Simulation summary

Calculations on cubic Cl6Rb2W (Fm-3m, no. 225) with r2SCAN yield a cell volume (36 atoms) of 992.0 Å³.
With PBEsol, we obtain for 3R-CuInO2 a cell volume (hexagonal axes, 12 atoms) of 164.2 Å³ and a volume per atom of 13.69 Å³.
Calculations on cubic LaPtSb (F-43m, no. 216) with PBE yield a cell volume of 323.5 Å³ and a number of atoms in the cell of 12.
With CHGNet 0.3.0+D3(BJ) (machine-learned potential), we obtain for tetragonal Br6K2Pt (P4/mnc, no. 128) a cell volume (Z = 2) of 522.2 Å³.
With r2SCAN, we obtain for hexagonal GaPaRh2 (P63/mmc, no. 194) a cell volume (8 atoms) of 142.1 Å³.
Calculations on orthorhombic O3SrZn2 (Cmc21, no. 36) with r2SCAN yield a cell volume (24 atoms) of 339.6 Å³.
With SevenNet-0 (machine-learned potential), we obtain for rhombohedral Al4Cu2Fe (R-3m, no. 166) a cell volume (hexagonal axes) of 290.9 Å³ and a number of atoms in the cell of 21.
Calculations on orthorhombic EuI3Tl (Cmcm, no. 63) with r²SCAN+rVV10 yield a cell volume (20 atoms) of 823.4 Å³.
With r²SCANh, we obtain for Sn7GeO8(SO4)8 (P-1) a cell volume of 716.8 Å³ and a number of formula units Z of 1.
With LDA, we obtain for hexagonal CdSe a cell volume of 111.0 Å³ and a number of atoms in the cell of 4.
Calculations on monoclinic Be2Bi3SbSi2 (C2, no. 5) with r²SCAN50+SOC yield a cell volume of 407.5 Å³ and a number of atoms in the cell of 16.
Calculations on Hf2TeSe5 (Pm) with r²SCAN+D3(BJ) yield a cell volume of 198.1 Å³ and a number of formula units Z of 1.
With PBE, we obtain for orthorhombic C2Ge2PbSi3 (Cmm2, no. 35) a cell volume of 277.8 Å³ and a number of formula units Z of 2.
With r2SCAN, we obtain for VAl2 (I41/amd) a cell volume of 344.9 Å³, a number of atoms in the cell of 24 and a volume per atom of 14.37 Å³.
With LDA, we obtain for orthorhombic HgPb3S2Se2 (Pmm2, no. 25) a cell volume of 198.8 Å³ and a number of formula units Z of 1.
With r2SCAN, we obtain for monoclinic Mn5O16Sc3Ti4 (P2, no. 3) a cell volume (28 atoms) of 326.2 Å³ and a volume per atom of 11.65 Å³.
Calculations on tetragonal O4SbSc (I-4m2, no. 119) with r2SCAN yield a cell volume of 159.6 Å³ and a number of atoms in the cell of 12.
Calculations on Sr2Ca2Zn3 (R-3m) with PBEsol yield a cell volume (hexagonal axes) of 618.6 Å³, a number of atoms in the cell of 21 and a volume per atom of 29.46 Å³.
With PET-OMAD-S (machine-learned potential), we obtain for LiNbO3-type LiO3Ta a cell volume (hexagonal axes) of 314.8 Å³ and a number of formula units Z of 6.
Calculations on cubic Ag2O (Pn-3m) with PBE yield a cell volume of 111.4 Å³ and a number of formula units Z of 2.
Calculations on HgZn2CdSSe3 (Cm) with PET-OMat-S (machine-learned potential) yield a cell volume of 413.3 Å³, a number of atoms in the cell of 16 and a volume per atom of 25.83 Å³.
Calculations on orthorhombic Pb5S4Te (Immm, no. 71) with PET-OMAD-S (machine-learned potential) yield a cell volume of 546.2 Å³ and a number of formula units Z of 2.
With r2SCAN, we obtain for rhombohedral Hf2NSc (R-3m, no. 166) a cell volume (hexagonal axes) of 1423 Å³ and a number of formula units Z of 21.
With PBEsol, we obtain for NaLiSc2Te4 (I-4) a cell volume (16 atoms) of 563.8 Å³ and a volume per atom of 35.24 Å³.